DFT results

- monoclinic Sc6C3Se2 [C2/m]: r²SCAN Bader partial charge averaged over Sc sites 1.64 e, Bader partial charge averaged over C sites -2.31 e, Bader partial charge averaged over Se sites -1.46 e
- zinc-blende ZnTe(110) with a monoclinic ZrS3(001) overlayer: r2SCAN+rVV10 with HSE06 band edges band offset VBM(film) − VBM(substrate) -1.09 eV, band offset CBM(film) − CBM(substrate) -1.16 eV
- (110)-oriented tetragonal Ca4P2Te surface [I-42d], terminated by a half layer of Ca, with P, Ca, Te, Ca, P, 2 Ca and P beneath, from the bulk band edges: r2SCAN+rVV10 conduction band minimum below the vacuum level 1.24 eV
- Co3Cu5 [P4/mmm]: EAM (force field) average volume per atom 11.6 Å³ per atom